Computed values

Within r2SCAN, SrAl2B28 (P1) is found to have a d_NN(B–B) of 1.73 Å, a nearest-neighbour bond length d(Al–B) of 2.03 Å and a nearest-neighbour bond length d(Sr–B) of 2.53 Å.
BaLa3Al8 (P3m1) was studied in PET-MAD-S 1.6 (machine-learned potential), where its lowest q = 0 optical phonon frequency ν_opt (minus sign if imaginary) equals 71.98 cm-1.
PbTaNO2 (P4mm) was studied in HISS+SOC, where its cell volume per atom equals 13.5 Å³ per atom.
W4Cr3 (I4/mmm) was studied in r2SCAN, where its W 5d partial density of states at the Fermi level per eV per W atom equals 0.32 and its Cr 3d partial density of states at the Fermi level per eV per Cr atom equals 0.29.
BaCaMgCl6 (P-31c) was studied in r²SCAN+rVV10, where its energy above hull (E_hull) equals 46 meV/atom, its cohesive energy of the solid equals 4.21 eV per atom and its mass density equals 2.65 g/cm^3.
Na4SiO4 (P-1) was studied in a fit to the RPA's screening (on r²SCAN's bands), where its range-separation parameter μ equals 1.32 Å⁻¹.
Ag2(NH3)(N5)2 (P2_1/c) was studied in r2SCAN, where its elastic stiffness C44 equals 6.9 GPa, its elastic stiffness C55 equals 6.6 GPa, its elastic stiffness C66 equals 17.1 GPa, its elastic stiffness C15 equals 2.0 GPa, its elastic stiffness C25 equals 2.0 GPa and its elastic stiffness C35 equals -1.2 GPa.
LiBa4Pa3S12 (Im-3m) was studied in r²SCAN+rVV10, where its energy separation between the two highest valence bands equals 0.00 eV.
Pb7Bi4Se13 (C2/m) was studied in B3LYP (remark: it relaxed far from the starting structure), where its computed band gap equals 1.59 eV. In the lab, Pb7Bi4Se13 (C2/m) shows a band gap of 0.29 eV (monoclinic).
stannite Cu2CdGeTe4 (+1.6% [001] uniaxial strain) was studied in LDA, where its lowest q = 0 optical phonon frequency ν_opt (minus sign if imaginary) equals 44.30 cm-1.
Within r2SCAN, LaYGe (I4/mmm) is found to have a lightness (L*) of 74, a colour parameter a* of 2, a color parameter b* of 7 and a chroma C* of 7.
La3Cu2Ag (P4/mmm) was studied in r2SCAN, where its R(450 nm) equals 50 %, its R(550 nm) equals 48 %, its R(633 nm) equals 52 % and its R(650 nm) equals 53 %.
Within r2SCAN, InGaN2 (I-42d) is found to have a compression modulus of 166 GPa.
Within r²SCAN+rVV10 with HSE06 band edges, V_As in ordered AlSb0.25As0.75 (P-43m) is found to have a ZPL (h⁺ capture at q = 0) of 0.78 eV, a lattice relaxation energy for hole capture by the 0 charge state of 0.76 eV, an avg. phonon energy (h⁺ capture at q = 0) of 11 meV, a Huang–Rhys factor (lower bound) for hole capture in the 0 charge state of 68.5 and a ΔE_b (classical, nonradiative hole capture, q = 0) of 0.00 eV.
Bi2Ru2O7 (Fd-3m) (double counting: following, bands: pbesol, kelvin: 600) was studied in PBEsol+DMFT at 600 K with no U on the anions, where its relative DMFT spectral weight of the magnetic ions at the poorer gap edge (taken as 0 for no gap or a gap set by a wide band) equals 0.00 %.
Zr3PtCu2Al3 (P-62m) was studied in r2SCAN, where its number of electrons in occupied 4d states per Zr atom equals 3.1, its barycentre of the filled part of the Zr 4d band referenced to the Fermi energy equals -1.96 eV, its number of electrons in occupied 5d states per Pt atom equals 8.9, its barycentre of the filled part of the Pt 5d band referenced to the Fermi energy equals -4.48 eV, its number of electrons in occupied 3d states per Cu atom equals 9.6 and its barycentre of the filled part of the Cu 3d band referenced to the Fermi energy equals -3.50 eV.